With r²SCAN, we obtain for monoclinic Na2SrThO4 (space group #10) an electron mass (along b) of 0.46 m_e, an electron mass (at 18° from the normal to the ab plane) of 0.49 m_e and an electron mass (at 18° from a) of 0.55 m_e.
Calculations on trigonal MnTiTeO6 (space group #163) with r2SCAN+U yield an electron mass (in the ab plane) of 0.85 m_e and an electron mass (along c) of 5.8 m_e.
Calculations on monoclinic LiAl(NH2)4 (space group #14) with r2SCAN+rVV10 yield an electron mass (at 14° from the normal to the ab plane) of 0.53 m_e and an electron mass (across that direction) of 0.49 m_e.
With r²SCAN, we obtain for Cu2ScAlO4 (space group P-3m1) an electron mass (in the ab plane) of 1.0 m_e and an electron mass (along c) of 0.38 m_e.
Calculations on monoclinic RbAmCl6 (space group #12) with r2SCAN+rVV10 yield an electron mass (along a) of 0.73 m_e and an electron mass (normal to the ab plane) of 36 m_e.
Calculations on orthorhombic Ca7ZrN6 (space group #72) with r²SCAN yield an electron mass (along c) of 0.43 m_e, an electron mass (along a) of 0.44 m_e and an electron mass (along b) of 0.50 m_e.
With r2SCAN+rVV10, we obtain for C6H6N2O4S (space group P21) an electron mass (along b) of 7.5 m_e, an electron mass (at 12° from the normal to the ab plane) of 10 m_e and an electron mass (at 12° from a) of 15 m_e.
With r2SCAN+U, we obtain for monoclinic MgInVO4 (space group #12) an electron mass (along a) of 4.4 m_e and an electron mass (along b) of 4.7 m_e.
Calculations on orthorhombic RbNaCe2S4 (space group #74) with r2SCAN+rVV10 yield an electron mass (along a) of 0.90 m_e, an electron mass (along b) of 1.1 m_e and an electron mass (along c) of 1.1 m_e.
Calculations on monoclinic YTeO4F (space group #12) with r²SCAN yield an electron mass (at 3° from c) of 0.71 m_e, an electron mass (along b) of 0.74 m_e and an electron mass (at 3° from the normal to the bc plane) of 0.99 m_e.
With r2SCAN+rVV10, we obtain for rhombohedral Rb3Y3PuS8 (space group #166) an electron mass (in the ab plane) of 6.8 m_e.
With r2SCAN+rVV10, we obtain for orthorhombic Cs2NaBi (space group #63) an electron mass (along c) of 0.16 m_e, an electron mass (along a) of 0.17 m_e and an electron mass (along b) of 0.19 m_e.
With r2SCAN+rVV10, we obtain for orthorhombic Sr2BiSbS5 (space group #36) an electron mass (along b) of 0.21 m_e, an electron mass (along a) of 0.59 m_e and an electron mass (along c) of 0.74 m_e.
With r2SCAN+U, we obtain for monoclinic Mg2TaVO6 (space group #11) an electron mass (at 43° from the normal to the ab plane) of 1.4 m_e and an electron mass (along b) of 1.7 m_e.
Calculations on BaHfSeS2 (space group P4/mmm) with r2SCAN+rVV10 yield an electron mass (in the ab plane) of 0.31 m_e and an electron mass (along c) of 0.19 m_e.
Calculations on tetragonal ordered Ba0.5Sr0.5O (space group #123) with r²SCAN yield an electron mass (in the ab plane) of 0.48 m_e and an electron mass (along c) of 0.61 m_e.
Calculations on monoclinic Cu2HfSeS2 (space group #12) with r²SCAN yield an electron mass (along b) of 0.33 m_e, an electron mass (at 12° from [101]) of 1.1 m_e and an electron mass (at 25° from c) of 2.2 m_e.
With r²SCAN, we obtain for Rb4B9Se9 (space group P-1) an electron mass (at 18° from [110]) of 0.97 m_e, an electron mass (at 6° from [101]) of 1.2 m_e and an electron mass (along [1−1−1]) of 2.4 m_e.
Calculations on orthorhombic CaZnF4 (space group #36) with r²SCAN yield an electron mass (along a) of 0.57 m_e, an electron mass (along c) of 0.58 m_e and an electron mass (along b) of 0.61 m_e.
With r2SCAN+U, we obtain for triclinic Co2Mn3Fe(PO4)6 (space group #1) an electron mass (at 3° from [101]) of 0.79 m_e and an electron mass (at 3° from [10−1]) of 1.0 m_e.
With r2SCAN+rVV10, we obtain for Rb2BaPaSe4 (space group P2/m) an electron mass (along b) of 2.9 m_e and an electron mass (at 17° from the normal to the bc plane) of 25 m_e.
Calculations on rhombohedral PuHCl (space group #166) with r2SCAN+rVV10 yield an electron mass (in the ab plane) of 8.6 m_e.
With r²SCAN, we obtain for Li8ReO6 (space group R-3) an electron mass (in the ab plane) of 4.3 m_e and an electron mass (along c) of 22 m_e.
Calculations on monoclinic Tl2Cu3RuF12 (space group #12) with r²SCAN yield an electron mass (along b) of 2.0 m_e and an electron mass (at 3° from a) of 11 m_e.